Q: What does r²SCAN give for Sc2IrAgAl4 (space group Amm2) (-1% biaxial strain in the (010) plane)?
A: The maximum distance from Sc to its first-shell neighbors is 3.275 Å and the lattice strain perpendicular to the (010) planes is 0.804 %.